chalcopyrite Ga0.5Al0.5As
functional: r²SCAN
V/N: 22.8 Å³/atom